NaBaAlF6 (space group F-43m) was studied in r2SCAN meta-GGA, where its E_form equals -3.81 eV atom⁻¹.
Within r2SCAN meta-GGA, Na2SrCdSb2 (space group Pmn2_1) is found to have an E_form of -0.74 eV atom⁻¹.
Within r2SCAN+U, KV4O8 (space group C2/m) is found to have an E_form of -2.49 eV atom⁻¹.
Within r2SCAN meta-GGA, Li2Lu2ON2 (space group R-3m) is found to have an E_form of -1.92 eV atom⁻¹.
Cs3NbPb2Sn3 (space group Cmcm) was studied in DFT (PBE), where its E_form equals -0.17 eV atom⁻¹.
Within r2SCAN+rVV10, Sr3CdF8 (space group Pm-3m) is found to have an E_form of -3.83 eV atom⁻¹.
Within r2SCAN+rVV10, Ba3Al2Te6 (space group C2/c) is found to have an E_form of -1.42 eV atom⁻¹.
Within r2SCAN meta-GGA, Na4Au3 (space group P6/mmm) is found to have an E_form of -0.28 eV atom⁻¹.
Ta3Ru2Al (space group P4/mmm) was studied in PET-OMat-S (machine-learned potential), where its E_form equals -0.25 eV atom⁻¹.
Within DFT (PBE), Ag2TeS4 (space group C2) is found to have an E_form of 0.01 eV atom⁻¹.
Within r2SCAN meta-GGA, Os2Pt (space group R-3m) is found to have an E_form of 0.01 eV atom⁻¹.
Within r2SCAN+rVV10, Cs2AgAuCl6 (space group P4/mbm) is found to have an E_form of -1.29 eV atom⁻¹.
YAuSn (space group P6_3mc) was studied in r2SCAN meta-GGA, where its E_form equals -0.93 eV atom⁻¹.
CsFeMoBr6 (space group C2) was studied in r2SCAN+U, where its E_form equals -1.02 eV atom⁻¹.
LuAlO3 (space group R3c) was studied in r2SCAN meta-GGA, where its E_form equals -3.56 eV atom⁻¹.
Within r2SCAN+rVV10, RbInSe2 (space group I-42d) is found to have an E_form of -1.07 eV atom⁻¹.
Li5Ni3O8 (space group Cm) was studied in HSE06 hybrid DFT, where its E_form equals -1.48 eV atom⁻¹.
MnAsO4·H2O (space group C2/c) was studied in r2SCAN+U, where its E_form equals -1.52 eV atom⁻¹.
VZrC2 (space group P-6m2) was studied in AM05, where its E_form equals -0.29 eV atom⁻¹.
Within DFT (PBEsol), LaBi2SbO6 (space group Cmc2_1) is found to have an E_form of -1.83 eV atom⁻¹.
Y3Al (space group P6_3/mmc) was studied in DFT (PBE), where its E_form equals -0.20 eV atom⁻¹.
NaCa2Pt2 (space group Immm) was studied in r2SCAN meta-GGA, where its E_form equals -0.72 eV atom⁻¹.
KOsGe2 (space group R-3m) was studied in r2SCAN+rVV10, where its E_form equals 0.09 eV atom⁻¹.
vimsite (CaB2O2(OH)4) was studied in r2SCAN+rVV10, where its E_form equals -2.11 eV atom⁻¹.
YAg2BS4 (space group I-42m) was studied in r2SCAN meta-GGA, where its E_form equals -0.88 eV atom⁻¹.
Within r2SCAN meta-GGA, NaHfS2 (space group R-3m) is found to have an E_form of -1.69 eV atom⁻¹.
Within r2SCAN+rVV10, LaPdSb2 (space group P4/nmm) is found to have an E_form of -0.99 eV atom⁻¹.
PtZrSe4 (space group P-3m1) was studied in r2SCAN+rVV10, where its E_form equals -1.00 eV atom⁻¹.
Within r2SCAN meta-GGA, CrP2 (space group I4/mcm) (spin-unpolarized) is found to have an E_form of -0.10 eV atom⁻¹.
Within r2SCAN meta-GGA, RbHBrF (space group Ima2) is found to have an E_form of -1.80 eV atom⁻¹.
NiPd3 (space group Pnma) was studied in r2SCAN meta-GGA, where its E_form equals 0.03 eV atom⁻¹.
Na2GeB6Bi (space group P-3m1) was studied in r2SCAN+rVV10, where its E_form equals -0.01 eV atom⁻¹.